First-principles data

We ran r2SCAN meta-GGA on NiK₂As₂ (space group Cmcm) and found that its ρ_calc is 3.61 g/cm^3 and its cohesive energy Ec is 2.95 eV per atom.

We ran r2SCAN+D4 on HfONH (space group Pnma) and found that its ρ_calc is 8.17 g/cm^3 and its energy above the lowest-energy combination of other phases is 35 meV per atom.

We ran r2SCAN+D4 on BiI₃ (space group Cmcm) and found that its ρ_calc is 5.90 g/cm^3 and its energy above the lowest-energy combination of other phases is 79 meV per atom. When BiI3 (R-3) is measured, the density is 5.64 g/cm³ (293 K).

We ran r2SCAN+U on Ca2CrRuO6 (space group R-3) and found that its ρ_calc is 4.93 g/cm^3 and its energy above the lowest-energy combination of other phases is 19 meV per atom.

We ran GGA-PBE on Rh₆W₅Hf₅Mg₂ (space group P3̄m1) and found that its ρ_calc is 13.67 g/cm^3, its energy above the lowest-energy combination of other phases is 78 meV per atom, its cohesive energy Ec is 6.71 eV per atom and its density of states at the Fermi level is 0.56 per eV per atom.

When W₂Mn₃O₁₂ (space group P3̄) is calculated with GGA-PBE, the ρ_calc is 5.72 g/cm^3, the energy above the lowest-energy combination of other phases is 140 meV per atom and the cohesive energy Ec is 5.65 eV per atom.

When InAgSe₂ (space group R3̄m) is calculated with r2SCAN+rVV10, the ρ_calc is 7.13 g/cm^3, the energy above the lowest-energy combination of other phases is 23 meV per atom and the cohesive energy Ec is 3.28 eV per atom. Measurements on InAgSe2 (I-42d) find a cohesive energy of 3.122 eV per atom (mass spectrometry). Measurements on InAgSe2 (chalcopyrite, I-42d) find a density of 5.81 g/cm³ (X-ray).

We ran optB86b-vdW on GeAs2Te4 (space group R-3m) and found that its ρ_calc is 6.24 g/cm^3. As measured, it has a density of 6.26 g/cm³ (trigonal, X-ray density).

We ran r2SCAN+rVV10 on rocksaline WMgN₂ and found that its ρ_calc is 10.19 g/cm^3, its energy above the lowest-energy combination of other phases is -225 meV per atom and its cohesive energy Ec is 6.09 eV per atom.

When Be₄RuGd (space group P6̄m2) is calculated with r2SCAN meta-GGA, the ρ_calc is 6.20 g/cm^3, the cohesive energy Ec is 4.35 eV per atom and the density of states at the Fermi level is 0.43 per eV per atom.

When Sn₅AsSe₄ (space group I4/m) is calculated with r2SCAN meta-GGA, the ρ_calc is 6.18 g/cm^3, the cohesive energy Ec is 3.25 eV per atom and the density of states at the Fermi level is 0.306 per eV per atom.

When PaBa₂P₃ (space group C2/m) is calculated with r2SCAN+rVV10, the ρ_calc is 5.58 g/cm^3, the energy above the lowest-energy combination of other phases is -55 meV per atom and the cohesive energy Ec is 5.03 eV per atom.

When WKB₃O₈ (space group P1) is calculated with r2SCAN meta-GGA, the ρ_calc is 3.56 g/cm^3, the energy above the lowest-energy combination of other phases is 82 meV per atom and the cohesive energy Ec is 6.28 eV per atom.

We ran GGA-PBEsol on cubic spinel In₂ZnO₄ and found that its ρ_calc is 6.688 g/cm^3, its average nearest-neighbor distance is 2.068 Å, its a is 8.934 Å and its average nearest-neighbor distance at the 6-coordinate In site is 2.184 Å.

We ran GGA-PBE on MgCsP (space group P4/nmm) and found that its ρ_calc is 3.42 g/cm^3 and its cohesive energy Ec is 2.54 eV per atom.

We ran r2SCAN+rVV10 on ZrMgLi₂O₄ (space group P2/c) and found that its ρ_calc is 4.03 g/cm^3, its energy above the lowest-energy combination of other phases is 45 meV per atom and its cohesive energy Ec is 5.76 eV per atom.

When SnZnNa₂O₄ (space group Pc) is calculated with GGA-PBE, the ρ_calc is 4.02 g/cm^3 and the cohesive energy Ec is 3.93 eV per atom.

When ReLa₂O₆ (space group I4/mmm) is calculated with GGA-PBE, the ρ_calc is 7.33 g/cm^3, the cohesive energy Ec is 6.53 eV per atom and the density of states at the Fermi level is 0.39 per eV per atom.

When GdRbS₂ (space group R3̄m) is calculated with GGA-PBE, the ρ_calc is 4.49 g/cm^3, the energy above the lowest-energy combination of other phases is -175 meV per atom and the cohesive energy Ec is 4.51 eV per atom.

We ran r2SCAN meta-GGA on Co₂BaP₂ (space group I4/mmm) and found that its ρ_calc is 5.90 g/cm^3, its energy above the lowest-energy combination of other phases is -92 meV per atom, its cohesive energy Ec is 4.51 eV per atom and its density of states at the Fermi level is 0.48 per eV per atom.

When MgCaSi (space group F4̄3m) is calculated with r2SCAN+rVV10, the ρ_calc is 2.02 g/cm^3, the energy above the lowest-energy combination of other phases is 100 meV per atom and the cohesive energy Ec is 3.36 eV per atom.

When Ta₂PdS₆ (space group C2/m) is calculated with r2SCAN meta-GGA, the ρ_calc is 5.93 g/cm^3, the energy above the lowest-energy combination of other phases is -30 meV per atom, the cohesive energy Ec is 5.14 eV per atom and the density of states at the Fermi level is 0.05 per eV per atom.

When SnHf₃O₈ (space group Immm) is calculated with GGA-PBEsol, the ρ_calc is 8.776 g/cm^3, the average nearest-neighbor distance is 2.071 Å, the a is 6.404 Å, the b is 6.779 Å, the lattice constant c is 6.818 Å and the mean separation ⟨d⟩ between tin and its 6 closest neighbors is 2.079 Å.

We ran r2SCAN+rVV10 on TlAlBr4 (space group Pnna) and found that its ρ_calc is 4.64 g/cm^3, its energy above the lowest-energy combination of other phases is -63 meV per atom and its cohesive energy Ec is 3.22 eV per atom.

We ran rev-vdW-DF2 on PdMgK₂F₆ (space group C2/m) (ISPIN = 1) and found that its ρ_calc is 3.51 g/cm^3.

We ran GGA-PBEsol on Al₂Ti (space group Fm3̄m) and found that its ρ_calc is 2.914 g/cm^3, its average nearest-neighbor distance is 2.661 Å, its a is 6.146 Å and its average nearest-neighbor distance at the 8-coordinate Ti site is 2.661 Å. Experiment gives Al2Ti (I41/amd) a density of 3.512 g/cm³ (X-ray density).

When Mg₂Li₂Te₃ (space group R3̄m) is calculated with r2SCAN+rVV10, the ρ_calc is 3.70 g/cm^3, the energy above the lowest-energy combination of other phases is 60 meV per atom and the cohesive energy Ec is 3.09 eV per atom.

We ran r2SCAN+rVV10 on HgBaSe₂ (space group Pmc2₁) and found that its ρ_calc is 6.64 g/cm^3, its energy above the lowest-energy combination of other phases is -15 meV per atom and its cohesive energy Ec is 3.46 eV per atom.

We ran r2SCAN meta-GGA on β-TaON and found that its ρ_calc is 10.95 g/cm^3, its energy above the lowest-energy combination of other phases is -53 meV per atom and its cohesive energy Ec is 7.37 eV per atom.

We ran r2SCAN meta-GGA on NiFeLi₄Si₆ (space group P3̄m1) and found that its ρ_calc is 3.23 g/cm^3, its energy above the lowest-energy combination of other phases is 42 meV per atom, its cohesive energy Ec is 3.90 eV per atom and its density of states at the Fermi level is 0.24 per eV per atom.

When TlOCl (space group C2/m) is calculated with r2SCAN+rVV10, the ρ_calc is 7.31 g/cm^3, the energy above the lowest-energy combination of other phases is 8 meV per atom and the cohesive energy Ec is 3.05 eV per atom.

When NbSc₃H₈ (space group Pm3̄m) is calculated with r2SCAN meta-GGA, the ρ_calc is 3.79 g/cm^3, the energy above the lowest-energy combination of other phases is -29 meV per atom, the cohesive energy Ec is 3.76 eV per atom and the density of states at the Fermi level is 0.07 per eV per atom.